Simulation summary

Crystal, Symmetry, Case, Functional, Remark, CBM effective mass [mₑ], observed
tetragonal AlSb, No. 136, -, TASK, -, 0.25, "AlSb (zincblende, F-43m): electron mass 0.39 m_e"
tetragonal BiCa2K2Sb, No. 99, -, SCAN+rVV10, -, 0.22, -
monoclinic Cl6Eu5O4Si, No. 15, -, r²SCAN, -, 0.45, -
tetragonal BaO6SrZr2, No. 123, -, PBEsol, -, 0.49, -
tetragonal P4PdSi3, No. 121, -, r²SCAN, -, 0.45, -
monoclinic SeSn2Te, No. 8, -, rev-vdW-DF2, doubtful: the gap is so narrow that the bands may be inverted, 0.17, -
tetragonal F5ORb3Ti, No. 107, -, r²SCAN, -, 20.00, -
monoclinic BaCs2NpSe4, No. 10, -, r2SCAN+rVV10, -, 7.20, -
orthorhombic Ag2Ba2S4SeTeY2, No. 38, -, PBEsol, -, 0.86, -
monoclinic InNa3Sb2, No. 14, -, r2SCAN+rVV10, -, 0.52, -
monoclinic C4H10Cl2N2NiO2, No. 14, -, r2SCAN+rVV10, -, 48.00, -
hexagonal LaSe2Tl, No. 194, -, MN15-L, -, 0.61, -
cubic BaCoH6K, No. 216, -, r²SCAN, -, 1.10, -
triclinic Al2As2Ga2PSb, No. 1, -, r²SCAN, -, 0.17, -
monoclinic Ca2Sb3Zn2, No. 12, -, r2SCAN+rVV10, -, 0.30, -
MgSn2I6, C2/m, on the lattice of MgGe2I6, rev-vdW-DF2, -, 0.47, -
tetragonal AgCuHfMgTe4, No. 82, -, PBEsol, doubtful, 0.45, -
tetragonal F5Sb, No. 87, -, optB88-vdW, -, 0.82, -
trigonal Li2N2Sn, No. 164, -, r²SCAN, -, 0.28, -
rhombohedral Al2BaGeO6, No. 148, -, PBEsol, -, 0.48, -
rhombohedral AlGeTe, No. 166, -, "HSE06 with spin-orbit coupling where it matters, over all directions", -, 0.11, -
rhombohedral Br6KLiPb2, No. 146, -, r2SCAN+rVV10, -, 0.96, -
triclinic CdHgSe2Te2Zn2, No. 1, on the lattice of MgHgZn2Te2Se2, r²SCAN, -, 0.08, -
cubic C6N6NiPt, No. 225, -, r²SCAN, -, 13.00, -
monoclinic I8K2Sr3, No. 12, -, r2SCAN+rVV10, -, 0.59, -
monoclinic Na2PaS6Y2, No. 12, -, r2SCAN+rVV10, -, 1.00, -
triclinic Cl8InSn2V, No. 2, -, r2SCAN+U+rVV10, -, 6.20, -
monoclinic AsH3La2, No. 12, -, r²SCAN, -, 0.45, -
rhombohedral S2Sc2Se, No. 166, -, r2SCAN+D3(BJ), -, 0.83, -
triclinic Li8Nb2O9, No. 2, -, r²SCAN, -, 1.70, -
monoclinic BaP6Pt, No. 12, -, r²SCAN, doubtful, 0.46, -
rhombohedral F6HfMn, No. 148, -, PBEsol, doubtful, 2.04, -